Calculated properties

crystal	symmetry	system	method	remark	result
CdHg5S2Se4	P1	+0.5% biaxial strain in the (001) plane	Stillinger-Weber (force field)	-	volume 27.2 Å³/atom
P63/mmc Ti2AlC(0001) on Fm-3m HfO2(111)	-	-	r²SCAN+rVV10	-	shortest distance across 2.08 Å; interface dipole 1.25 eV
RbMo3O9	C2, no. 5	(001) slab	HSE06, as a correction to r²SCAN	from the mean of two faces 0.6 eV apart; the crystal distorts in a learned potential	surface ionisation energy by HSE06 at the most stable face 6.97 eV; surface electron affinity by HSE06 4.47 eV
CaCo3Ge2	P6/mmm, no. 191	-	r2SCAN meta-GGA	-	theoretical band gap 0.00 eV
YMgZn4	P6/mmm, no. 191	-	r2SCAN meta-GGA	-	unscreened plasma energy of free electrons 5.84 eV; least unscreened plasma energy over polarisations 5.50 eV; lowest plasmon 13.03 eV; plasmonic quality −ε1/ε2 at 633 nm 0.33; sunlight absorbed by an opaque piece 33 %; daylight through a 10 nm film 31 %
SnGeTe2	R3m, no. 160	Ge-site vacancy, under the most favorable growth conditions for the defect	r²SCAN+rVV10 with HSE06 band edges	Its formation energy is below zero at every Fermi level, so either the crystal takes up this defect in bulk, or a competing phase that would limit it isn't listed	formation energy with Fermi level at valence band top (charge 0) -0.19 eV; formation energy with Fermi level at valence band top (charge -1) -0.18 eV; formation energy with Fermi level at valence band top (charge -2) -0.16 eV
skutterudite IrP3	Im-3	Ge on P's site	r²SCAN with HSE06 band edges	-	transition level above valence band (0/-1) 0.01 eV; transition level below conduction band (0/-1) 0.71 eV
CmVO3	Pnma, no. 62	-	r²SCAN+U	-	energy of formation -3.14 eV/atom